Crystal  Symmetry  System  Functional  Remark  Result  experiment
CdGeAs2  Amm2  -  r2SCAN  -  N(E) within ~0.4 eV of EF 0.252 states/eV per atom  -
Zr6CBi  R-3  -  r2SCAN  -  imaginary part of the interband dielectric function at 0.5 eV 57; imaginary part of the interband dielectric function at 0.75 eV 46; imaginary part of the interband dielectric function at 1 eV 36; imaginary part of the interband dielectric function at 1.25 eV 26; imaginary part of the interband dielectric function at 1.5 eV 27; imaginary part of the interband dielectric function at 2 eV 21  -
FePt6Zn  P4/mmm  -  MS-PBEl  -  net magnetic moment μ 0.53 μB/atom  -
PtAu2Cu  Cmmm  -  HISS  -  N(E) within ~0.2 eV of EF 0.240 states/eV per atom; average band velocity magnitude at EF 9.819 10⁵ m/s  -
BaLa2O4  Fd-3m  -  HSE06  -  theoretical bandgap energy 4.89 eV  -
Zr6RuSn2  P-62m  -  r2SCAN  -  reflectance at a wavelength of 450 nm 49 %; reflectance at a wavelength of 550 nm 48 %; reflectance at a wavelength of 633 nm 55 %; reflectance at a wavelength of 650 nm 55 %  -
HgSn2I4  R-3m  -  r2SCAN+rVV10  -  energy separation ΔE to the next valence band 0.62 eV  -
Mg2Ir5InSi2  P4/mbm  -  r2SCAN  -  imaginary part of the interband dielectric function at 3 eV 11; imaginary part of the interband dielectric function at 5 eV 6.6  -
FeTi2(PO4)3  R-3c  -  r2SCAN  -  μ_Fe 3.46 Bohr magnetons; μ_Ti -0.33 Bohr magnetons  -
TiNbRu  Cmcm  -  r2SCAN  -  electronic DOS at the Fermi energy 0.41 per eV per atom  -
Ba4P  Fdd2  -  r2SCAN+rVV10  -  elastic constant C44 8.7 GPa; elastic constant C55 5.1 GPa; elastic constant C66 4.5 GPa  -
Pt3Al  I4/mcm  neutral V_Pt center, Wyck. 8h, x/a = 0.21, y/b = 0.71, z/c = 0, Pt-rich chemical potentials  r2SCAN  -  E_f (unrelaxed) 1.81 eV; total magnetic moment change ΔM 0.0 Bohr magnetons  -
ZnInAlSe4  I-4  n-type conduction  HSE06 with spin–orbit coupling  -  maximum power factor divided by relaxation time at 300 K with a Seebeck coefficient magnitude of at least 100 μV/K 1.8 ×10¹⁰ W/(m K² s); maximum power factor divided by relaxation time at 600 K with a Seebeck coefficient magnitude of at least 100 μV/K 5.0 ×10¹⁰ W/(m K² s); maximum power factor divided by relaxation time at 900 K with a Seebeck coefficient magnitude of at least 100 μV/K 11 ×10¹⁰ W/(m K² s)  -
BiInTe2  R3m  -  r2SCAN+rVV10 with HSE06 band edges  The perfect crystal gains by a distortion that a defect or a carrier set off in another calculation, so it is probably unstable at 0 K, and these numbers are for the undistorted form  p-type pinning level above the valence band edge -0.54 eV; n-type Fermi-level limit below the conduction band edge 0.71 eV  -
ZnTe(111)B covered by SnSb2Te4(0001)  -  -  r2SCAN+rVV10 with HSE06 band edges  -  Ev(SnSb2Te4) - Ev(ZnTe) 1.15 eV; Ec(SnSb2Te4) - Ec(ZnTe) -0.67 eV  -
TlGaTe2  I4/mcm  -  r2SCAN+rVV10  without LO-TO splitting  highest optical phonon frequency at Γ 227 cm-1  -
Tl2SrO2  R-3m  -  r2SCAN+rVV10  -  mh (∥ ab) 1.1 m₀; hole effective mass along [001] 0.61 m₀  -
AuMgBi  R-3m  -  PBEsol  -  lowest zone-center optical phonon frequency (negative if imaginary) 40.53 cm-1  -
MnH2  Fm-3m  -  PBEsol  -  isotropic aggregate VP 6.235 km/s; isotropic aggregate VS 3.184 km/s; Debye temperature ΘD from the average sound velocity 593.9 K  -
ordered BeSn0.5Si0.5P2  I-4  -  r2SCAN  -  electron-phonon contribution to the band gap temperature coefficient at 300 K (fixed lattice) -0.23 meV/K; explicit (electron-phonon) part of the zero-point shift of Eg -78 meV; vibrational correction to the static bandgap at 300 K without lattice expansion -117 meV  -
amorphous Zr52Al24Si19Hf5 oxynitride with 36% N  -  -  r2SCAN+rVV10  a learned potential made the glass  minimum thermal conductivity at 300 K (Cahill-Pohl model) 1.2 W/(m·K); Cahill-Pohl minimum thermal conductivity at high temperature 1.4 W/(m·K); longitudinal sound speed cL 6.61 km/s; shear-wave velocity VS 3.56 km/s  -
AgZn3GaS5  P1  Mg on Ga's site, site 1a at 0.01 0.19 0.6, in the growth that favours it most  r2SCAN with HSE06 band edges  further charges may be stable  formation energy with the Fermi level at midgap 0.04 eV  -
BaGdAuSe2S  Cmcm  -  r2SCAN+rVV10 shifted to the HSE06 gap  -  theoretical offset of the absorption onset above the band gap 0.50 eV; energy at which direct absorption first reaches 10 per micrometre 2.98 eV; direct absorption coefficient at 589 nm 0.00 per μm; ideal solar cell efficiency η (thickness L = 0.5 μm, direct absorption) 10.6 %  -
ZrMn2O6  P-31m  -  HSE06  not the ground state  enthalpy of formation -2.29 eV/atom  -
Ba3TiS5(001) covered by V2B3(010)  -  -  r2SCAN+rVV10  this method failed a lab check: work of separation  work of separation per unit area 1.15 J m-2  -
Mn31Si12  P321  -  r2SCAN  -  enthalpy of formation -0.24 eV/atom  -
SrCa3Te4  Cmmm  -  r2SCAN+rVV10  -  average volume per atom 33.2 Å³ per atom  -
TiOBr  Pmmn  -  r2SCAN+U+rVV10  -  hull distance 0.0 meV atom⁻¹; mass density 4.22 g cm⁻³  density 4.22 g/cm³ (293 K, pycnometry)
SrGe2P2  P42mc  V_Sr center, at (0, 0, 0) on Wyckoff site 2a, growth optimized to form this defect  r2SCAN with HSE06 band edges  -  formation energy with the Fermi level at midgap 0.58 eV  -
K3AlP2  P-1  S_P center, Wyckoff site 2i, x = 0.41, y = 0.41, z = 0.96  HSE06  further charges may be stable  (+1/0) thermodynamic transition level above the valence band edge 1.30 eV; (+1/0) thermodynamic transition level below the conduction band edge 0.11 eV  -
Zr2Fe3Ir  R-3m  -  r2SCAN  -  average volume per atom 15.5 Å³ per atom  -
CaLaMgTaO6  Pc  -  GW (G0W0@r2SCAN)  -  Z_VBM 0.77; quasiparticle weight at the conduction band minimum 0.81  -